First-principles data

formula & symmetry & functional & result \\
\hline
SrY₃HfN₅ & #10 & r²SCAN & unit cell volume 1161 Å³; number of atoms in the cell 80 \\
TiRuIrAl & P4mm & GGA-PBE & unit cell volume 56.88 Å³; number of atoms in the cell 4 \\
HfNb2O7 & Pa-3 & r²SCAN & unit cell volume (Z = 4) 777.2 Å³ \\
FePS & #14 & HSE06 & unit cell volume 153.0 Å³; number of formula units Z 4 \\
Zr₂RuPtSb₂ & #122 & r²SCAN & unit cell volume (24 atoms) 509.8 Å³ \\
Sr₂InSi & #38 & r²SCAN & unit cell volume (Z = 2) 256.6 Å³ \\
Sc₃Co₂C₃ & #139 & r²SCAN & unit cell volume (16 atoms) 208.8 Å³ \\
ThIr & Cmcm & GGA-PBEsol & unit cell volume 181.8 Å³; number of atoms in the cell 8; volume per atom 22.72 Å³ \\
KCuPuBr₆ & #15 & r2SCAN+U+rVV10 & unit cell volume (36 atoms) 1182 Å³; volume per atom 32.83 Å³ \\
CdTcI₂Cl₄ & #2 & HSE06+D3 & unit cell volume 213.6 Å³; number of atoms in the cell 8 \\
Sr4NiPd3In4 & Pm & r²SCAN & unit cell volume 294.6 Å³; number of formula units Z 1; volume per atom 24.55 Å³ \\
ScZrZn & #129 & HSE06 & unit cell volume (Z = 2) 125.1 Å³ \\
Ca₂CdAg & #123 & PET-OMat-S (machine-learned potential) & unit cell volume 109.2 Å³; number of atoms in the cell 4 \\
ordered MgSe₀.₈S₀.₂ & #71 & HSE06 & unit cell volume (20 atoms) 397.0 Å³ \\
MnRuBr5 & P1 & r2SCAN+U+rVV10 & unit cell volume 186.7 Å³; number of atoms in the cell 7 \\
β-tin monoselenide & - & rVV10 & unit cell volume (Z = 4) 225.7 Å³; volume per atom 28.21 Å³ \\